Computed values

IrCu<sub>3</sub> in P6<sub>3</sub>/mmc, No. 194 by DFT (r2SCAN) -> resistivity ρ at 300 K 18 uOhm cm